Simulation summary

6H-Ba3InIr2O9 was studied in DFT-r2SCAN, where its antiferromagnetic transition temperature equals 20 K, its MFA critical temperature Tc equals 38 K and its spin-wave bandwidth equals 86 meV.
Within DFT-r2SCAN, Ba2LaCo2TaO8 (space group P2/m, #10) is found to have an antiferromagnetic transition temperature of 151 K, a MFA critical temperature Tc of 238 K, a Curie–Weiss temperature of -256 K, a spin-wave bandwidth of 47 meV, a maximum magnon velocity of 19 km/s and a velocity of the slowest spin waves of 11 km/s.
CuRhAsO6 (space group Cc, #9) was studied in r²SCAN+U (remark: Some of its fitted couplings may be false, so none of these values can be relied on), where its antiferromagnetic transition temperature equals 272 K, its MFA critical temperature Tc equals 406 K and its Curie–Weiss temperature equals 123 K.
Sr2MnGe2OS6 (space group P-421m, #113) was studied in DFT-r2SCAN, where its antiferromagnetic transition temperature equals 32 K, its MFA critical temperature Tc equals 50 K, its Curie–Weiss temperature equals -50 K, its spin-wave bandwidth equals 5.2 meV, its maximum magnon velocity equals 3.7 km/s and its velocity of the slowest spin waves equals 1.3 km/s.
Within r²SCAN+U, Na2Co(SeO4)2·2H2O (space group P-1) is found to have an antiferromagnetic transition temperature of 1.5 K, a MFA critical temperature Tc of 6.6 K, a Curie–Weiss temperature of -6.7 K, a spin-wave bandwidth of 1.2 meV, a maximum magnon velocity of 0.95 km/s and a velocity of the slowest spin waves of 0.06 km/s.
Ti3IrPd2 (space group P4/mmm, #123) was studied in DFT-r2SCAN, where its antiferromagnetic transition temperature equals 125 K, its MFA critical temperature Tc equals 310 K, its Curie–Weiss temperature equals 240 K and its spin-wave bandwidth equals 517 meV.
HfZr2Co2 (space group P4/mbm, #127) was studied in DFT-r2SCAN, where its antiferromagnetic transition temperature equals 336 K, its MFA critical temperature Tc equals 434 K, its Curie–Weiss temperature equals -23 K, its spin-wave bandwidth equals 379 meV, its maximum magnon velocity equals 96 km/s and its velocity of the slowest spin waves equals 67 km/s.
Within r²SCAN+U, SrCoTeO5 (space group C2/c, #15) is found to have an antiferromagnetic transition temperature of 20 K, a MFA critical temperature Tc of 28 K, a Curie–Weiss temperature of -28 K, a spin-wave bandwidth of 4.8 meV, a maximum magnon velocity of 2.9 km/s and a velocity of the slowest spin waves of 1.2 km/s.
Within DFT-r2SCAN, V4MoFe (space group P4/mmm) is found to have an antiferromagnetic transition temperature of 871 K, a MFA critical temperature Tc of 1400 K, a Curie–Weiss temperature of -2090 K, a spin-wave bandwidth of 642 meV and a maximum magnon velocity of 140 km/s.
Within DFT-r2SCAN, AgPdAsO6 (space group P-31c) is found to have an antiferromagnetic transition temperature of 327 K, a MFA critical temperature Tc of 391 K, a Curie–Weiss temperature of -191 K, a spin-wave bandwidth of 132 meV, a maximum magnon velocity of 61 km/s and a velocity of the slowest spin waves of 50 km/s.
Within DFT-r2SCAN, AgAuCr2Se4 (space group P-6m2, #187) is found to have an antiferromagnetic transition temperature of 118 K, a MFA critical temperature Tc of 208 K, a Curie–Weiss temperature of 169 K, a spin-wave bandwidth of 55 meV, a maximum magnon velocity of 3.4 km/s and a velocity of the slowest spin waves of 2.7 km/s.
Rb2KRuOF5 (space group I4mm, #107) was studied in DFT-r2SCAN, where its antiferromagnetic transition temperature equals 1.6 K, its MFA critical temperature Tc equals 2.5 K, its Curie–Weiss temperature equals -5.3 K, its spin-wave bandwidth equals 0.97 meV, its maximum magnon velocity equals 0.65 km/s and its velocity of the slowest spin waves equals 0.27 km/s.
Within r²SCAN+U+rVV10, K2Mn3Cl8 (space group C2/m, #12) is found to have an antiferromagnetic transition temperature of 5.7 K, a MFA critical temperature Tc of 15 K and a Curie–Weiss temperature of 8.9 K.
In the lab, NiS (P63/mmc) shows a Néel temperature of 265 K (B8 (NiAs type)) and a Curie-Weiss temperature of -3000 K (β, NiAs type, powder, approximate, fit 300-750 K, magnetic susceptibility). alpha-nickel monosulfide was studied in DFT-r2SCAN, where its antiferromagnetic transition temperature equals 663 K, its MFA critical temperature Tc equals 777 K, its Curie–Weiss temperature equals -509 K, its spin-wave bandwidth equals 321 meV, its maximum magnon velocity equals 110 km/s and its velocity of the slowest spin waves equals 82 km/s.
Ca2VO4 (space group I-42d) was studied in r²SCAN+U, where its antiferromagnetic transition temperature equals 9.8 K, its MFA critical temperature Tc equals 15 K, its Curie–Weiss temperature equals -15 K, its spin-wave bandwidth equals 8.0 meV, its maximum magnon velocity equals 3.3 km/s and its velocity of the slowest spin waves equals 2.1 km/s.
Within DFT-r2SCAN, ZnRhF7 (space group Imma, #74) is found to have an antiferromagnetic transition temperature of 3.3 K, a MFA critical temperature Tc of 4.3 K, a Curie–Weiss temperature of -3.4 K, a spin-wave bandwidth of 1.2 meV and a maximum magnon velocity of 0.57 km/s.